Simulation summary

Formula  Space group  Theory  Closest In–O contact distance [Å]  Closest Pt–In contact distance [Å]
PtIn₈O₈ (platinum indium oxide)  Fm3̄m, No. 225  DFT (r2SCAN)  2.07  2.62